formula, space group, functional, result
TaSi, I4₁/amd, mBEEF, volume of the conventional unit cell 119.7 Å³; number of atoms in the cell 8
BaNi2HfO6, Cm, r²SCAN+U, unit-cell volume 1930 Å³; number of formula units Z 16
InO, I4/mmm, r2SCAN, cell volume 145.7 Å³; number of atoms in the cell 8; volume per atom 18.21 Å³
AgCuLi₂O₄, Pmm2, OFR2, cell volume V 89.95 Å³; number of formula units Z 1
Zr₂ZnN₂Cl₄, R3̄m, r²SCAN+rVV10, unit cell volume (hexagonal axes) 501.9 Å³; number of atoms in the cell 27; volume per atom 18.59 Å³
CuCr₃Ta₂, P6₃/mmc, r2SCAN, unit cell volume 163.3 Å³; number of formula units Z 2
MgGeO₂, P4mm, rev-vdW-DF2, unit cell volume 62.16 Å³; number of atoms in the cell 4
Cd₅S₃SeTe, Imm2, PET-OMat-S+D3(BJ) (machine-learned potential), conventional cell volume (20 atoms) 552.4 Å³
Ir₂Nb₅Ta₅, C2/m, r2SCAN, unit-cell volume 414.0 Å³; number of formula units Z 2
Mn₄WHf, P3̄m1, HSE06, volume of the conventional unit cell (Z = 2) 153.0 Å³
CaMnPH, P4/nmm, r2SCAN, unit cell volume (8 atoms) 126.2 Å³; volume per atom 15.78 Å³
NaRbO, P4/nmm, rev-vdW-DF2, unit-cell volume 108.2 Å³; number of formula units Z 2